Simulation summary

r2SCAN+U predicts that CaMnAl4SiO3(PO4)3(OH)5 (space group C2/m) has a K/μ of 1.60, a v_l of 7.85 km/s, a v_t of 4.58 km/s, a mean sound velocity v_m of 5.08 km/s, a Debye temperature (Θ_D) of 716 K and a theoretical minimum κ_L of 2.1 W m-1 K-1.
r2SCAN predicts that Na4(AsO4)(OH) (space group Pnma) has a K/μ of 1.73, a v_l of 5.46 km/s, a v_t of 3.12 km/s, a mean sound velocity v_m of 3.46 km/s, a Debye temperature (Θ_D) of 447 K and a theoretical minimum κ_L of 1.2 W m-1 K-1.
r2SCAN gives Rh2InSn2 (space group Pmmn) (remark: metallic, and in good metals electrons carry most of the heat) a K/μ of 3.00, a v_l of 4.37 km/s, a v_t of 2.10 km/s, a mean sound velocity v_m of 2.36 km/s, a Debye temperature (Θ_D) of 261 K and a theoretical minimum κ_L of 0.66 W m-1 K-1.
r2SCAN predicts that Zr3TiSb2P2 (space group P3m1) (remark: metallic, and in good metals electrons carry most of the heat) has a K/μ of 1.66, a v_l of 5.84 km/s, a v_t of 3.38 km/s, a mean sound velocity v_m of 3.75 km/s, a Debye temperature (Θ_D) of 408 K and a theoretical minimum κ_L of 0.94 W m-1 K-1.
r2SCAN gives Mg8PdZn2 (space group C2/m) (remark: metallic, and in good metals electrons carry most of the heat) a K/μ of 1.70, a v_l of 5.18 km/s, a v_t of 2.97 km/s, a mean sound velocity v_m of 3.30 km/s, a Debye temperature (Θ_D) of 366 K and a theoretical minimum κ_L of 0.86 W m-1 K-1.
r2SCAN+rVV10 gives CuIn3As2Te2 (space group P-4m2) a K/μ of 2.26, a v_l of 3.90 km/s, a v_t of 2.06 km/s, a mean sound velocity v_m of 2.30 km/s, a Debye temperature (Θ_D) of 223 K and a theoretical minimum κ_L of 0.47 W m-1 K-1.
r2SCAN gives Nb3Zn3C (space group Fd-3m) (remark: metallic, and in good metals electrons carry most of the heat) a K/μ of 1.51, a v_l of 6.39 km/s, a v_t of 3.79 km/s, a mean sound velocity v_m of 4.20 km/s, a Debye temperature (Θ_D) of 514 K and a theoretical minimum κ_L of 1.3 W m-1 K-1.
r2SCAN gives ZrCr2Al4 (space group I4/mmm) (remark: metallic, and in good metals electrons carry most of the heat) a K/μ of 1.20, a v_l of 7.03 km/s, a v_t of 4.41 km/s, a mean sound velocity v_m of 4.86 km/s, a Debye temperature (Θ_D) of 576 K and a theoretical minimum κ_L of 1.4 W m-1 K-1.
r2SCAN predicts that SrY2In2 (space group P4/mbm) (remark: metallic, and in good metals electrons carry most of the heat) has a K/μ of 1.68, a v_l of 3.97 km/s, a v_t of 2.29 km/s, a mean sound velocity v_m of 2.54 km/s, a Debye temperature (Θ_D) of 241 K and a theoretical minimum κ_L of 0.48 W m-1 K-1.
r2SCAN gives Zn2Si2AsP3 (space group C2) a K/μ of 1.57, a v_l of 6.61 km/s, a v_t of 3.88 km/s, a mean sound velocity v_m of 4.30 km/s, a Debye temperature (Θ_D) of 476 K and a theoretical minimum κ_L of 1.1 W m-1 K-1.
r2SCAN predicts that ScPd6Ga (space group Cmmm) (remark: metallic, and in good metals electrons carry most of the heat) has a K/μ of 4.41, a v_l of 4.55 km/s, a v_t of 1.90 km/s, a mean sound velocity v_m of 2.14 km/s, a Debye temperature (Θ_D) of 258 K and a theoretical minimum κ_L of 0.76 W m-1 K-1.
r2SCAN predicts that YbCuGe (space group P63/mmc) (remark: metallic, and in good metals electrons carry most of the heat) has a K/μ of 1.81, a v_l of 3.75 km/s, a v_t of 2.12 km/s, a mean sound velocity v_m of 2.35 km/s, a Debye temperature (Θ_D) of 262 K and a theoretical minimum κ_L of 0.62 W m-1 K-1.